Compound	Space group	System	Functional	Remark	Result	measured
Ag₃PtSbTe₄	Pca2₁	-	r2SCAN+rVV10	-	ρ 8.25 g/cm³; signed distance to the hull of all other phases (positive above) 53 meV per atom; E_coh 3.32 eV/atom; density of states at the Fermi level 0.21 per eV per atom	-
HP3-silicon(IV) sulfide	-	-	r2SCAN+rVV10	-	ρ 2.36 g/cm³; signed distance to the hull of all other phases (positive above) 6 meV per atom; E_coh 4.39 eV/atom	SiS2 (Ibam): cohesive energy = 4.21 eV per atom (heats of formation); SiS2 (orthorhombic, Ibam): density = 2.04 g/cm³
Mg₃Hg₂SeTe₄	R3m	-	hybrid DFT (HSE06)	-	ρ 5.368 g/cm³; average distance from each atom to its closest neighbor 2.761 Å; unit-cell parameter a 4.539 Å; length of lattice vector c 55.31 Å; average distance from the Mg site to its 4 nearest neighbors 2.764 Å	-
Sr2FeMoO6	I4/m	-	r2SCAN+U	-	ρ 5.68 g/cm³	density = 5714 kg/m³, or 5.714 g/cm³ (tetragonal double perovskite)
amorphous Hf59Al29Zr12 oxide	-	-	r2SCAN+rVV10	a learned potential made the glass	mass density 7.534 g/cm³; Young's modulus 149.208 GPa; cation coordination number (mean) 5.947; average nearest-neighbor bond length 2.047 Å; energy of formation from the elements -3.580 eV/atom	-
Zr₁₂Ta₈C₂₀N	R3m	no spin	DFT (r2SCAN)	-	ρ 9.35 g/cm³; E_coh 7.84 eV/atom; density of states at the Fermi level 0.194 per eV per atom	-
HfV₂O₅	P2₁/c	-	r2SCAN+U+rVV10	-	ρ 7.05 g/cm³; signed distance to the hull of all other phases (positive above) 28 meV per atom	-
ZnAlAsS	R3m	-	DFT (r2SCAN)	-	ρ 3.83 g/cm³; E_coh 3.32 eV/atom; density of states at the Fermi level 0.062 per eV per atom	-
Ge₀.₃₉Si₀.₁₁S₀.₅ glass	-	-	r2SCAN+rVV10	a learned potential made the glass	mass density 3.22 g/cm³	-
cubic CaNbO₃	-	-	DFT (r2SCAN)	-	ρ 4.705 g/cm³; average distance from each atom to its closest neighbor 2.164 Å; unit-cell parameter a 3.997 Å; Ca–neighbour distance averaged over the 12 closest atoms 2.827 Å	-
In₄NPAs₂	P4̄m2	-	DFT (r2SCAN)	-	ρ 5.650 g/cm³; average distance from each atom to its closest neighbor 2.462 Å; unit-cell parameter a 4.098 Å; length of lattice vector c 11.45 Å; average first-shell bond length around the In site 2.477 Å	-
Mg₂ZnN₂	I4/mmm	-	DFT (r2SCAN)	-	ρ 3.97 g/cm³; signed distance to the hull of all other phases (positive above) 62 meV per atom; E_coh 3.50 eV/atom	-
La₅As₄O	I4	-	r2SCAN+rVV10	-	ρ 6.13 g/cm³	-
Hf₂Fe₃Cu	P6₃/mmc	-	DFT (r2SCAN)	-	ρ 11.33 g/cm³; signed distance to the hull of all other phases (positive above) 85 meV per atom; E_coh 5.26 eV/atom; density of states at the Fermi level 0.67 per eV per atom	-
MgLiCuSnSTe₃	P1	-	hybrid DFT (HSE06)	-	ρ 4.584 g/cm³; average distance from each atom to its closest neighbor 2.482 Å; unit-cell parameter a 6.111 Å; lattice parameter b 6.136 Å; length of lattice vector c 7.414 Å; average first-shell bond length around the Sn site 2.465 Å	-
amorphous Zr56Hf44 oxide	-	-	r2SCAN+rVV10	a learned potential made the glass	mass density 7.28 g/cm³	-
KNa₁₃Ra₇Ba₁₄Hg₇As₁₄S₁₄	P3	-	DFT (r2SCAN)	-	ρ 4.92 g/cm³; signed distance to the hull of all other phases (positive above) 37 meV per atom	-
zirconium(III) nitride	P6̄m2	no spin	r2SCAN+rVV10	-	ρ 7.13 g/cm³; E_coh 7.00 eV/atom; density of states at the Fermi level 0.883 per eV per atom	ZrN (Fm-3m): cohesive energy = 335 kcal/mol; ZrN (NaCl type, Fm-3m): density = 7.349 g/cm³ (X-ray density)
ZrSnO₄	Pmmn	2 + 2 superlattice	hybrid DFT (HSE06)	-	ρ 6.700 g/cm³; average distance from each atom to its closest neighbor 2.035 Å; unit-cell parameter a 3.549 Å; lattice parameter b 3.590 Å; length of lattice vector c 10.66 Å; Zr–neighbour distance averaged over the 4 closest atoms 2.040 Å	-
Ti₂RuO	C2/m	-	DFT (r2SCAN)	-	ρ 7.02 g/cm³; signed distance to the hull of all other phases (positive above) 86 meV per atom; E_coh 6.36 eV/atom; density of states at the Fermi level 0.28 per eV per atom	-
lanthanum stannate pyrochlore	-	-	DFT (r2SCAN)	-	ρ 6.74 g/cm³; signed distance to the hull of all other phases (positive above) -120 meV per atom; E_coh 5.90 eV/atom	-
Ca₂AgAuP₂	C2/m	-	DFT (r2SCAN)	-	ρ 5.944 g/cm³; average distance from each atom to its closest neighbor 2.693 Å; unit-cell parameter a 17.33 Å; lattice parameter b 4.295 Å; length of lattice vector c 7.422 Å; ∠(a, c) of the conventional cell 115.3 °	-
Li3CuAl2O4F2	P63/mmc	-	DFT (r2SCAN)	-	ρ 3.88 g/cm³; signed distance to the hull of all other phases (positive above) 1 meV per atom; E_coh 5.21 eV/atom	-
Ge₀.₄₇Sb₀.₂₁Te₀.₃₂ glass	-	-	r2SCAN+rVV10	a learned potential made the glass	mass density 5.617 g/cm³; Young's modulus 38.111 GPa; mean coordination number 3.200; average nearest-neighbor bond length 2.668 Å; energy of formation from the elements 0.096 eV/atom	-
Sr₃ScRhO₆	R3̄c	-	r2SCAN+rVV10	-	ρ 5.70 g/cm³; signed distance to the hull of all other phases (positive above) -58 meV per atom; E_coh 5.89 eV/atom	-
LaAs₅	P2₁/m	-	DFT (r2SCAN)	-	ρ 5.69 g/cm³; E_coh 3.63 eV/atom	-
Tl₂Pd₃(P₂O₇)₂	Imma	-	DFT (r2SCAN)	-	ρ 5.05 g/cm³	-
NpO3	R-3c	-	DFT (r2SCAN)	-	ρ 7.02 g/cm³; signed distance to the hull of all other phases (positive above) 33 meV per atom; E_coh 6.16 eV/atom	-
zirconium yttrium hafnium oxynitride glass (Y/(Zr+Y+Hf) = 0.31, Hf/(Zr+Y+Hf) = 0.2, N/(N+O) = 0.11)	-	-	r2SCAN+rVV10	a learned potential made the glass	mass density 6.100 g/cm³; Young's modulus 123.461 GPa; cation coordination number (mean) 6.259; average nearest-neighbor bond length 2.188 Å; energy of formation from the elements -3.485 eV/atom	-
Si₀.₁₂Sb₀.₂₇Se₀.₆₁ glass	-	-	r2SCAN+rVV10	a learned potential made the glass	mass density 4.587 g/cm³; Young's modulus 16.900 GPa; mean coordination number 2.593; average nearest-neighbor bond length 2.517 Å; energy of formation from the elements -0.270 eV/atom	-
Zn₀.₇₁Hf₀.₂₉O₁.₂₉ glass	-	-	r2SCAN+rVV10	a learned potential made the glass	mass density 6.956 g/cm³; Young's modulus 105.461 GPa; cation coordination number (mean) 4.709; average nearest-neighbor bond length 2.024 Å; energy of formation from the elements -2.340 eV/atom	-
Ta2RhTe6	C2/m	-	rVV10	-	ρ 8.201 g/cm³; average distance from each atom to its closest neighbor 2.736 Å; unit-cell parameter a 15.26 Å; lattice parameter b 3.668 Å; length of lattice vector c 9.222 Å; ∠(a, c) of the conventional cell 105.1 °	-